Computed values

At the r2SCAN+rVV10 level, YPSe3S (P-1) shows a size of the S NMR quadrupolar coupling CQ of 28.7 MHz and a max. NQR freq. (S) of 14.4 MHz.
According to DFT (r2SCAN), Al1 Li3 O4 Rb2 (Ibam, orthorhombic) has a size of the Al NMR quadrupolar coupling CQ of 7.45 MHz, a max. NQR freq. (Al) of 2.24 MHz, a principal component of the electric field gradient at the oxygen site of 1.65 ×10²¹ V/m², an O-site field-gradient asymmetry parameter of 0.69, a size of the O NMR quadrupolar coupling CQ of 1.02 MHz and a max. NQR freq. (O) of 0.285 MHz.
At the DFT (r2SCAN) level, La2CeNiPt2Sn3 (Amm2) shows a size of the Ni NMR quadrupolar coupling CQ of 10.3 MHz and a max. NQR freq. (Ni) of 5.18 MHz.
At the DFT (r2SCAN) level, Hf1 N1 Sc1 (P3m1, trigonal) shows a size of the Hf NMR quadrupolar coupling CQ of 772 MHz, a max. NQR freq. (Hf) of 165 MHz, a principal component of the electric field gradient at the nitrogen site of -0.13 ×10²¹ V/m², a N-site field-gradient asymmetry parameter of 0.00, a size of the N NMR quadrupolar coupling CQ of 0.065 MHz and a max. NQR freq. (N) of 0.049 MHz.
According to DFT (r2SCAN), Bi3 Ga1 Hf2 (P-4m2, tetragonal) has a size of the Ga NMR quadrupolar coupling CQ of 45.0 MHz and a max. NQR freq. (Ga) of 22.5 MHz.
According to DFT (r2SCAN), NaLiPbF6 (P-31c) has a size of the Li NMR quadrupolar coupling CQ of 0.043 MHz, a max. NQR freq. (Li) of 0.022 MHz, a principal component of the electric field gradient at the lead site of 11.2 ×10²¹ V/m², a Pb-site field-gradient asymmetry parameter of 0.00, a principal component of the electric field gradient at the fluorine site of 12.9 ×10²¹ V/m² and a F-site field-gradient asymmetry parameter of 0.23.
According to DFT (r2SCAN), TiTaRh2 (P4/mmm) has a size of the Ta NMR quadrupolar coupling CQ of 341 MHz, a max. NQR freq. (Ta) of 73.0 MHz, a principal component of the electric field gradient at the rhodium site of -2.36 ×10²¹ V/m² and a Rh-site field-gradient asymmetry parameter of 0.00.
According to r2SCAN+U, Mn2 O4 Zn1 (Fddd, orthorhombic) has a size of the Mn NMR quadrupolar coupling CQ of 13.7 MHz, a max. NQR freq. (Mn) of 4.02 MHz, a principal component of the electric field gradient at the oxygen site of -3.62 ×10²¹ V/m², an O-site field-gradient asymmetry parameter of 0.57, a size of the O NMR quadrupolar coupling CQ of 2.24 MHz and a max. NQR freq. (O) of 0.637 MHz.
At the DFT (r2SCAN) level, La1 Mg1 Ru1 (P-62m, hexagonal) shows a size of the Mg NMR quadrupolar coupling CQ of 3.92 MHz and a max. NQR freq. (Mg) of 1.17 MHz.
At the DFT (r2SCAN) level, In2 Mg3 Zn2 (C2/m, monoclinic) shows a size of the In NMR quadrupolar coupling CQ of 132 MHz and a max. NQR freq. (In) of 22.0 MHz.
According to DFT (r2SCAN), Ga4 La1 Na1 (P-6m2, hexagonal) has a size of the La NMR quadrupolar coupling CQ of 15.2 MHz and a max. NQR freq. (La) of 3.26 MHz.
At the r2SCAN+rVV10 level, Gd1 I1 (R-3m, rhombohedral) shows a size of the I NMR quadrupolar coupling CQ of 107 MHz and a max. NQR freq. (I) of 32.2 MHz.
At the DFT (r2SCAN) level, Mo5CrGa2 (P-4m2) shows a size of the Ga NMR quadrupolar coupling CQ of 5.77 MHz and a max. NQR freq. (Ga) of 2.94 MHz.
At the r2SCAN+rVV10 level, Cr1 Ge1 N1 O1 (P4/nmm, tetragonal) shows a size of the Ge NMR quadrupolar coupling CQ of 49.8 MHz, a max. NQR freq. (Ge) of 8.29 MHz, a principal component of the electric field gradient at the oxygen site of -0.87 ×10²¹ V/m², an O-site field-gradient asymmetry parameter of 0.00, a size of the O NMR quadrupolar coupling CQ of 0.537 MHz and a max. NQR freq. (O) of 0.161 MHz.
According to DFT (r2SCAN), Pd1 Pt6 Sb1 (P4/mmm, tetragonal) has a size of the Sb NMR quadrupolar coupling CQ of 35.5 MHz and a max. NQR freq. (Sb) of 10.7 MHz.
At the r2SCAN+rVV10 level, Cu(C4H4N2)(SCN) (P21) shows a size of the S NMR quadrupolar coupling CQ of 35.8 MHz and a max. NQR freq. (S) of 17.9 MHz.
At the DFT (r2SCAN) level, ZrTi2Ru (Immm) shows a size of the Ti NMR quadrupolar coupling CQ of 14.1 MHz, a max. NQR freq. (Ti) of 3.00 MHz, a principal component of the electric field gradient at the ruthenium site of 2.09 ×10²¹ V/m², a Ru-site field-gradient asymmetry parameter of 0.30, a size of the Ru NMR quadrupolar coupling CQ of 23.2 MHz and a max. NQR freq. (Ru) of 6.85 MHz.
According to DFT (r2SCAN), In3 Ti1 Zr2 (Cmmm, orthorhombic) has a size of the Ti NMR quadrupolar coupling CQ of 12.0 MHz and a max. NQR freq. (Ti) of 2.53 MHz.
According to DFT (r2SCAN), Al1 Ni3 Ti2 (Cmmm, orthorhombic) has a size of the Al NMR quadrupolar coupling CQ of 7.19 MHz and a max. NQR freq. (Al) of 2.04 MHz.
At the DFT (r2SCAN) level, Ca2MgF6 (P42/mnm) shows a size of the Mg NMR quadrupolar coupling CQ of 3.03 MHz and a max. NQR freq. (Mg) of 0.855 MHz.
According to r2SCAN+rVV10, C16H12Cu2HgI4N2S (C2/c, monoclinic) has a size of the Cu NMR quadrupolar coupling CQ of 22.5 MHz, a max. NQR freq. (Cu) of 11.4 MHz, a principal component of the electric field gradient at the sulfur site of -18.6 ×10²¹ V/m², a S-site field-gradient asymmetry parameter of 0.65, a size of the S NMR quadrupolar coupling CQ of 31.2 MHz and a max. NQR freq. (S) of 16.7 MHz.
At the DFT (r2SCAN) level, Ga1 La1 Pt2 Sc1 (I-4m2, tetragonal) shows a size of the Sc NMR quadrupolar coupling CQ of 9.99 MHz, a max. NQR freq. (Sc) of 2.14 MHz, a principal component of the electric field gradient at the gallium site of 1.04 ×10²¹ V/m², a Ga-site field-gradient asymmetry parameter of 0.00, a size of the Ga NMR quadrupolar coupling CQ of 4.29 MHz and a max. NQR freq. (Ga) of 2.14 MHz.
According to DFT (r2SCAN), Al2 Au2 Sc1 (I4/mmm, tetragonal) has a size of the Al NMR quadrupolar coupling CQ of 2.14 MHz and a max. NQR freq. (Al) of 0.643 MHz.
At the DFT (r2SCAN) level, N6 Sc2 Ta1 Ti3 (C2/m, monoclinic) shows a size of the Ta NMR quadrupolar coupling CQ of 244 MHz and a max. NQR freq. (Ta) of 51.4 MHz.
At the DFT (r2SCAN) level, Al2 Au1 Sc2 (P4/mbm, tetragonal) shows a size of the Al NMR quadrupolar coupling CQ of 5.45 MHz and a max. NQR freq. (Al) of 1.63 MHz.
According to r2SCAN+rVV10, C19H13ClO (Pc, monoclinic) has a size of the Cl NMR quadrupolar coupling CQ of 67.1 MHz and a max. NQR freq. (Cl) of 33.6 MHz.
At the r2SCAN+rVV10 level, Cu1 Ga1 Se1 Te1 (Cc, monoclinic) shows a size of the Ga NMR quadrupolar coupling CQ of 1.61 MHz, a max. NQR freq. (Ga) of 0.849 MHz, a principal component of the electric field gradient at the tellurium site of -28.1 ×10²¹ V/m², a Te-site field-gradient asymmetry parameter of 0.66, a principal component of the electric field gradient at the selenium site of -16.0 ×10²¹ V/m² and a Se-site field-gradient asymmetry parameter of 0.88.
According to DFT (r2SCAN), C2 Ru2 Sr1 (Fddd, orthorhombic) has a size of the Ru NMR quadrupolar coupling CQ of 63.1 MHz, a max. NQR freq. (Ru) of 18.0 MHz, a principal component of the electric field gradient at the carbon site of -1.70 ×10²¹ V/m² and a C-site field-gradient asymmetry parameter of 0.86.
According to DFT (r2SCAN), H2 Li2 Pt1 (Immm, orthorhombic) has a size of the H NMR quadrupolar coupling CQ of 0.093 MHz and a max. NQR freq. (H) of 0.071 MHz.
According to r2SCAN+rVV10, Br8 In3 Mg1 Na3 (R-3m, rhombohedral) has a size of the Mg NMR quadrupolar coupling CQ of 0.169 MHz, a max. NQR freq. (Mg) of 0.051 MHz, a principal component of the electric field gradient at the indium site of -3.01 ×10²¹ V/m², an In-site field-gradient asymmetry parameter of 0.53, a size of the In NMR quadrupolar coupling CQ of 56.2 MHz and a max. NQR freq. (In) of 9.14 MHz.
According to DFT (r2SCAN), Nd1 O2 Rb1 (R-3m, rhombohedral) has a size of the O NMR quadrupolar coupling CQ of 0.340 MHz and a max. NQR freq. (O) of 0.102 MHz.
At the DFT (r2SCAN) level, La3As2O7Cl (P42/mnm) shows a size of the Cl NMR quadrupolar coupling CQ of 3.37 MHz and a max. NQR freq. (Cl) of 1.72 MHz.